| Compound | Space group | System | Theory | Remark | Result |
|---|---|---|---|---|---|
| Lu₂ZrO₅ | Cmcm | - | DD-r2SCANH with spin-orbit coupling | - | lowest direct band-to-band transition energy minus band gap in DD-r2SCANH 0.16 eV |
| PdCu₂Zn₃ | P4/mmm | - | r²SCAN | - | principal EFG component Vzz at the Pd site 1.79 ×10²¹ V/m²; quadrupole asymmetry parameter for palladium 0.00; Pd quadrupolar coupling constant CQ (absolute value) 28.5 MHz; highest-frequency Pd NQR line 8.56 MHz; principal EFG component Vzz at the Cu site -0.36 ×10²¹ V/m²; quadrupole asymmetry parameter for copper 0.00 |
| YCo2P2 | P4/nmm | on the lattice of YRh2P2 | r²SCAN | - | calculated band-gap energy 0.00 eV |
| Zr₂CN | Pmma | - | rMS-RPBEl | doubtful: it includes the strain energy of another functional's geometry | E_f -1.18 eV per atom |